{"formula": "MgS (magnesium sulphide)", "sg": "#186", "xc": "GGA-PBEsol", "energy relative to the P42/mnm phase [meV/atom]": -22.70}